DFT results

[PBE] Cr4Nb2Ge5 [Ibam]: conventional cell volume (44 atoms) = 635.4 Å³, volume per atom = 14.44 Å³
[MACE-MPA-0 (machine-learned potential)] Ag-Al compound AgAl₄ [I4/m]: unit cell volume = 167.9 Å³, number of formula units Z = 2